La2Rh4GaP3 (space group P-4m2) was studied in r2SCAN, where its 4s-projected electron count per Ga site in the occupied bands equals 1.1, its band center ε_4s − E_F of occupied Ga states equals -7.05 eV, its 4p-projected electron count per Ga site in the occupied bands equals 2.0, its 3p-projected electron count per P site in the occupied bands equals 3.5 and its band center ε_3p − E_F of occupied P states equals -4.52 eV.